| compound | space group | method | result |
|---|---|---|---|
| Rb2WBr4Cl2 | C2/m | r2SCAN+U+rVV10 | band centre from the valence band top (filled shells, Cl 3p) -2.77 eV |
| CsHo3Te5 | Pnma | r2SCAN+rVV10 | band centre from the valence band top (filled shells, Te 5p) -1.95 eV |
| PuHBr4 | P-1 | r2SCAN+rVV10 | band centre from the valence band top (filled shells, Br 4p) -2.81 eV |
| GdCuTeS | P21/c | r2SCAN | band centre from the valence band top (filled shells, Te 5s) -11.50 eV; electrons per atom (filled shells, Te 5p) 4.7; band centre from the valence band top (filled shells, Te 5p) -2.97 eV; electrons per atom (filled shells, S 3p) 4.7; band centre from the valence band top (filled shells, S 3p) -3.75 eV |
| RbYCuBr5 | C2/c | r2SCAN+rVV10 | band centre from the valence band top (filled shells, Br 4p) -3.22 eV |